Simulation summary

CaCoSb₂ (calcium cobalt antimonide), film with its surfaces parallel to the (101) planes, thickness t ≈ 8 Å (ordered-cell indices), P substitution at the outermost Sb sites by PBEsol+DMFT => electronic specific-heat coefficient γ 10.144 mJ/(mol K²)
Re-Fe compound Re₁₃Fe₃ (Amm2), keeping the Mn₁₃Fe₃ lattice by PBEsol+DMFT => electronic specific-heat coefficient γ 28.77 mJ/(mol K²)
Ba₄CuAgO₈ (barium copper silver oxide) (Cmmm) by PBEsol+DMFT => electronic specific-heat coefficient γ 3.32 mJ/(mol K²)
Nb-Fe-Co compound Nb₂Fe₃Co (P6₃/mmc) by PBEsol+DMFT => electronic specific-heat coefficient γ 36.222 mJ/(mol K²)
Ru-Co-Ni compound RuCo₄Ni (P3m1) by PBEsol+DMFT => electronic specific-heat coefficient γ 66.84 mJ/(mol K²)
InPd₄BiSb₂ (indium palladium bismuth antimonide) (P1) by PBEsol+DMFT => electronic specific-heat coefficient γ 6.248 mJ/(mol K²)
ScNiP (Pnma), (001) surface, 7.0 Å film by PBEsol+DMFT => electronic specific-heat coefficient γ 5.631 mJ/(mol K²)
Ti2GaN (P63/mmc), +0.75% uniaxial strain along [0001] by PBEsol+DMFT => electronic specific-heat coefficient γ 4.900 mJ/(mol K²)
V-Ir-Ga compound VIrGa, film with its surfaces parallel to the (10-10) planes, thickness t ≈ 12 Å (ordered-cell indices), Al substitution at the outermost Ga sites by PBEsol+DMFT => electronic specific-heat coefficient γ 9.015 mJ/(mol K²)
ordered FeSn₀.₈Si₀.₂ (P4/mmm) by PBEsol+DMFT => electronic specific-heat coefficient γ 5.424 mJ/(mol K²)
Nb₂WReSe₈ (niobium tungsten rhenium selenide) (Pmm2) by PBEsol+DMFT => electronic specific-heat coefficient γ 21.25 mJ/(mol K²)
Mg-Ru-Ir-Zn compound Mg₂RuIrZn₂ (Amm2), 1/1 superlattice by PBEsol+DMFT => electronic specific-heat coefficient γ 17.022 mJ/(mol K²)